Calculated properties

tetragonal Ir4Y5Ge10 (space group P4/mbm)
functional: r2SCAN
least Grüneisen parameter of a zone-centre line above 50 cm⁻¹: 0.08
highest zone-centre line's Grüneisen parameter: 2.34
highest zone-centre line's slope with pressure: 4.93 cm⁻¹ per GPa
highest vibration at Γ, without the longitudinal shift: 266 cm⁻¹
highest Raman-active line's slope with pressure: 4.93 cm⁻¹ per GPa
bulk modulus under hydrostatic pressure: 126 GPa